DFT results

Calculations on monoclinic Ag₂Fe₂SeTe₃ (C2) with DFT (PBEsol) (remark: not the ground state) yield a magnetic moment of 5.63 μB/formula unit. Calculations on tetragonal Fe₇Pt (I4/mmm) with WC (remark: another spin order may be lower) yield a magnetic moment of 19.10 μB/formula unit. With PW91, we obtain for CoIr (P4mm) (remark: another spin order may be lower) a net magnetic moment of 1.59 μB per formula unit. Calculations on tetragonal Ca₂CuAlO₄ (P4/mmm) with r2SCAN meta-GGA yield a net moment per formula unit of 0.00 μB. With HSE06 hybrid DFT, we obtain for tetragonal Fe₄Pd₆ZnAg (I4/mmm) (remark: doubtful: the cell isn't fully relaxed; another spin order may be lower) a total magnetic moment of 15.19 μB per formula unit. Calculations on ThFe2P2 (I4/mmm) with r2SCAN+rVV10 yield a total magnetic moment of 0.00 μB per formula unit. Calculations on tetragonal CsLa₂Cl₅ (I4/mcm) with HSE06+D3 yield a net magnetic moment of 0.00 μB/formula unit. Calculations on MgGeN2 (P-6) with r2SCAN meta-GGA yield a magnetic moment per formula unit of 0.00 μB. Calculations on monoclinic BiMg₁₆Si₇O₃₁F (Cm) with r2SCAN0 yield a magnetic moment of 0.00 μB per formula unit. With r2SCAN meta-GGA, we obtain for orthorhombic Sc₃ZrNb₂N₆ (Cmcm) a magnetic moment of 0.00 μB/formula unit. With r2SCAN meta-GGA, we obtain for orthorhombic Fe₂CoAs₃ (Cmc2₁) a total magnetic moment per formula unit of 0.00 μB. Calculations on rhombohedral InVTe₃ (R3̄m) with r2SCAN+rVV10 yield a total spin moment of 0.00 μB per formula unit. With r2SCAN meta-GGA, we obtain for cubic Cu₇Be (Fm3̄m) a magnetic moment of 0.00 μB per formula unit. With HSEsol, we obtain for monoclinic CaLu₂Se₄ (C2/m) a net magnetic moment of 0.00 μB per formula unit. Calculations on triclinic InAlSnCl₆ (P1) with r2SCAN meta-GGA yield a magnetic moment of 0.00 μB per formula unit. With r2SCAN meta-GGA, we obtain for orthorhombic LaRh₃O₆ (Pnma) a total spin moment per formula unit of 0.00 μB. Calculations on monoclinic VCl₂ (C2/m) with DFT-LDA yield a net moment per formula unit of 0.00 μB. Calculations on orthorhombic Mn₂Pd₃Ni₃ (Pmmm) with GAM yield a net moment m per formula unit of 10.89 μB. Calculations on hexagonal RhCo (P6̄m2) with r2SCAN+rVV10 yield a total magnetic moment of 2.68 μB per formula unit. Calculations on ZrVSe4 (C2/m) with optB86b-vdW yield a net magnetic moment of 1.09 μB per formula unit. With r2SCAN meta-GGA, we obtain for cubic La₃BiO₆ (I2₁3) a net magnetic moment of 0.00 μB per formula unit. Calculations on orthorhombic Ir₆NiGa₅ (Immm) with HSE06 hybrid DFT yield a net moment of 1.77 μB/formula unit. With vdW-DF-cx, we obtain for rhombohedral Pd₄SbTe₇ (R3) a magnetic moment of 0.00 μB/formula unit. With r2SCAN meta-GGA, we obtain for orthorhombic Sc₁₂MgCo₅ (Immm) a magnetic moment of 0.00 μB/formula unit. Calculations on tetragonal CoO (I4̄m2) with DFT (PBE) yield a net moment of 0.00 μB/formula unit. Calculations on Ba4Bi3O11 (Amm2) with r2SCAN meta-GGA yield a net moment m per formula unit of 0.00 μB. With HSE06 hybrid DFT, we obtain for orthorhombic FePd₂Se₂ (Ibam) (remark: other calculations of this phase find no net moment) a net magnetic moment of 2.3 μB/formula unit. Calculations on cubic MgHfCo₄ (F4̄3m) with r2SCAN meta-GGA yield a magnetic moment of 5.39 μB/formula unit. With r2SCANh, we obtain for In2MoO6 (P321) a total spin moment of 0.00 μB/formula unit. Calculations on rhombohedral Rb₄Ce₃ScSe₈ (R3̄m) with r2SCAN+rVV10 yield a total magnetic moment of 3.00 μB per formula unit. With DFT (PBE), we obtain for orthorhombic Ba₃FeSb₃ (Cmce) a total magnetic moment of 0.00 μB per formula unit. Calculations on MnFe2Pt (P3m1) with SCAN (remark: another spin order may be lower) yield a net moment m per formula unit of 9.74 μB.